Simulation summary

crystal  space group  case  functional  result
RhPt$_2$Ge  #69  -  r2SCAN  energy above hull 36 meV/atom; cohesive energy 5.51 eV/atom; states at Fermi level 0.86 per eV per atom; unenhanced Sommerfeld coefficient 8.12 mJ/(mol K²); density 15.9 g/cm³; formation energy with spin-orbit coupling -0.324 eV/atom
Sr2FeVO6  P4/mmm  -  r2SCAN+U  energy above hull 96 meV/atom; states at Fermi level 0.10 per eV per atom; unenhanced Sommerfeld coefficient 2.5 mJ/(mol K²); density 5.39 g/cm³
AlCo$_3$Zr$_2$  #166  -  PBEsol+DMFT  electronic heat capacity coefficient γ 14.712 mJ/(mol K²)
Pd$_3$Ni$_5$  #123  -  r2SCAN  energy above hull 48 meV/atom; cohesive energy 4.41 eV/atom; states at Fermi level 1.10 per eV per atom; unenhanced Sommerfeld coefficient 20.72 mJ/(mol K²); density 10.36 g/cm³
ordered CuSe$_{0.5}$S$_{0.5}$  #115  -  r2SCAN  energy above hull 15 meV/atom; cohesive energy 3.55 eV/atom; states at Fermi level 0.82 per eV per atom; unenhanced Sommerfeld coefficient 3.86 mJ/(mol K²); density 5.31 g/cm³
WP  P-6m2  -  r2SCAN, harmonic, at constant volume  harmonic heat capacity at 298 K by r2SCAN 42.6 J/(mol K)
Ba2MnNbO6  I4/mmm  -  r2SCAN+U  isochoric heat capacity (50 K) 37 J/(mol K); isochoric heat capacity (100 K) 95 J/(mol K); isochoric heat capacity (200 K) 169 J/(mol K); isochoric heat capacity (298 K) 204 J/(mol K); isochoric heat capacity (600 K) 236 J/(mol K); isochoric heat capacity (1000 K) 244 J/(mol K)
ordered ScSb$_{0.8}$As$_{0.2}$  #139  -  r2SCAN  energy above hull 26 meV/atom; cohesive energy 4.51 eV/atom; states at Fermi level 0.14 per eV per atom; unenhanced Sommerfeld coefficient 0.64 mJ/(mol K²); density 5.34 g/cm³; formation energy with spin-orbit coupling -1.191 eV/atom
Ir$_6$RuV$_3$  #11  -  r2SCAN  energy above hull 30 meV/atom; cohesive energy 6.79 eV/atom; states at Fermi level 0.55 per eV per atom; unenhanced Sommerfeld coefficient 12.9 mJ/(mol K²); density 16.97 g/cm³; formation energy with spin-orbit coupling -0.489 eV/atom
GaAu$_4$La$_2$Ge$_3$  #115  -  r2SCAN  energy above hull 0.0 meV/atom; cohesive energy 4.29 eV/atom; states at Fermi level 0.37 per eV per atom; unenhanced Sommerfeld coefficient 8.8 mJ/(mol K²); density 10.74 g/cm³; formation energy with spin-orbit coupling -0.712 eV/atom
(110)-oriented CoRh surface  #141  5.1-Å-thick slab  PBEsol+DMFT  electronic heat capacity coefficient γ 46.30 mJ/(mol K²)
Ba2ScRuO6  Fm-3m  -  r2SCAN  vibrational entropy (50 K) 14 J/(mol K); vibrational entropy (100 K) 55 J/(mol K); vibrational entropy (200 K) 145 J/(mol K); vibrational entropy (298 K) 219 J/(mol K); vibrational entropy (600 K) 374 J/(mol K); vibrational entropy (1000 K) 497 J/(mol K)
NiTi$_2$  #227  -  r2SCAN  energy above hull 0.0 meV/atom; cohesive energy 4.95 eV/atom; states at Fermi level 1.07 per eV per atom; unenhanced Sommerfeld coefficient 7.56 mJ/(mol K²); density 5.78 g/cm³
ErCu4Ge2  P42/mnm  -  r2SCAN, harmonic, at constant volume  harmonic heat capacity at 298 K by r2SCAN 166.6 J/(mol K)
SnNi  #221  -  PBEsol+DMFT  electronic heat capacity coefficient γ 3.022 mJ/(mol K²)
USc$_3$Ba$_4$O$_{12}$  #229  -  r2SCAN  energy above hull 50 meV/atom; cohesive energy 6.38 eV/atom; states at Fermi level 0.67 per eV per atom; unenhanced Sommerfeld coefficient 31.8 mJ/(mol K²); density 6.22 g/cm³; formation energy with spin-orbit coupling -3.403 eV/atom
Zr2Ni9Al  P4/mmm  -  r2SCAN  energy above hull 17 meV/atom; cohesive energy 5.16 eV/atom; states at Fermi level 0.38 per eV per atom; unenhanced Sommerfeld coefficient 10.7 mJ/(mol K²); density 8.38 g/cm³
(110)-oriented rutile VO$_2$ surface  #136  6.4-Å-thick slab  PBEsol+DMFT  electronic heat capacity coefficient γ 25.791 mJ/(mol K²)
SnAg$_2$Mg  #123  -  r2SCAN  energy above hull 44 meV/atom; cohesive energy 2.76 eV/atom; states at Fermi level 0.28 per eV per atom; unenhanced Sommerfeld coefficient 2.60 mJ/(mol K²); density 7.67 g/cm³; formation energy with spin-orbit coupling -0.078 eV/atom
Co$_{10}$CrTi$_4$Ge$_5$  #166  -  r2SCAN  energy above hull 0.0 meV/atom; cohesive energy 4.87 eV/atom; states at Fermi level 0.25 per eV per atom; unenhanced Sommerfeld coefficient 11.8 mJ/(mol K²); density 8.22 g/cm³
C$_2$H$_4$N$_8$O$_2$Zn  #15  -  r2SCAN+rVV10  isochoric heat capacity (50 K) 39 J/(mol K); isochoric heat capacity (100 K) 90 J/(mol K); isochoric heat capacity (200 K) 151 J/(mol K); isochoric heat capacity (298 K) 199 J/(mol K); isochoric heat capacity (600 K) 299 J/(mol K); isochoric heat capacity (1000 K) 355 J/(mol K)
GaCr$_6$P  #200  -  PBEsol+DMFT  electronic heat capacity coefficient γ 13.272 mJ/(mol K²)
Mn$_4$NiN$_5$  #87  -  r2SCAN, harmonic  ratio of the lowest phonon gap's upper edge to its lower (1 if there is no gap) by r2SCAN 1.1; zero-point energy by r2SCAN 60.6 meV per atom; vibrational entropy at 298 K by r2SCAN 184 J/(mol K); harmonic heat capacity per volume at 298 K by r2SCAN 3.69 MJ/(m³·K)
LaPdZn2Al  Imm2  -  r2SCAN  energy above hull 57 meV/atom; cohesive energy 3.50 eV/atom; states at Fermi level 0.69 per eV per atom; unenhanced Sommerfeld coefficient 8.10 mJ/(mol K²); density 6.79 g/cm³
Al$_4$CuPd$_3$  #146  -  r2SCAN  energy above hull 0.0 meV/atom; cohesive energy 4.58 eV/atom; states at Fermi level 0.19 per eV per atom; unenhanced Sommerfeld coefficient 3.52 mJ/(mol K²); density 7.20 g/cm³
La3ZnSn2  Pnma  -  r2SCAN+rVV10, harmonic  top of the phonon spectrum by r2SCAN 177 cm⁻¹; vibrational entropy at 298 K by r2SCAN 268.2 J/(mol K); most imaginary phonon (negative, or 0 if there is none) by r2SCAN 0 cm⁻¹; root-mean-square displacement of Zn along one axis at 0 K by r2SCAN with dispersion forces 0.0499 Å; mean frequency of Zn's vibrations by r2SCAN 126 cm⁻¹; mean force constant of Zn by r2SCAN 70 N/m
Pb$_2$AgCsF$_8$  #10  -  r2SCAN  energy above hull 99 meV/atom; cohesive energy 3.55 eV/atom; states at Fermi level 0.16 per eV per atom; unenhanced Sommerfeld coefficient 4.4 mJ/(mol K²); density 5.43 g/cm³; formation energy with spin-orbit coupling -2.139 eV/atom
PtLa$_4$PTe$_2$  #10  -  r2SCAN+rVV10  energy above hull 56 meV/atom; cohesive energy 5.62 eV/atom; states at Fermi level 0.75 per eV per atom; unenhanced Sommerfeld coefficient 14.24 mJ/(mol K²); density 7.00 g/cm³; formation energy with spin-orbit coupling -1.665 eV/atom
CuHf$_4$N$_2$  #63  -  r2SCAN  energy above hull 0.0 meV/atom; cohesive energy 6.79 eV/atom; states at Fermi level 0.36 per eV per atom; unenhanced Sommerfeld coefficient 5.88 mJ/(mol K²); density 13.06 g/cm³; formation energy with spin-orbit coupling -1.232 eV/atom
LaNiGe3  Cmmm  -  r2SCAN  energy above hull 19 meV/atom; cohesive energy 4.67 eV/atom; states at Fermi level 0.29 per eV per atom; unenhanced Sommerfeld coefficient 3.45 mJ/(mol K²); density 7.12 g/cm³
Co$_2$MgLa$_8$  #12  -  r2SCAN  energy above hull 84 meV/atom; cohesive energy 3.85 eV/atom; states at Fermi level 0.95 per eV per atom; unenhanced Sommerfeld coefficient 24.8 mJ/(mol K²); density 5.95 g/cm³
Ga$_5$Ir$_6$Ti  #71  -  r2SCAN  energy above hull 34 meV/atom; cohesive energy 5.71 eV/atom; states at Fermi level 0.27 per eV per atom; unenhanced Sommerfeld coefficient 7.8 mJ/(mol K²); density 15.29 g/cm³; formation energy with spin-orbit coupling -0.545 eV/atom